* In2O6U (P321): r2SCAN electron self-trapping energy 0.63 eV, self-trapped electron level depth 1.30 eV